Simulation summary

crystal & space group & method & result \\
\hline
HfZr$_{2}$NbO$_{8}$ & I4/mmm, no. 139 & r2SCAN meta-GGA & unit cell volume 257.6 Å³; number of atoms in the cell 24 \\
Ta$_{2}$CoRu$_{5}$ & I4/mmm, no. 139 & DFT (PBEsol) & unit cell volume (16 atoms) 222.6 Å³ \\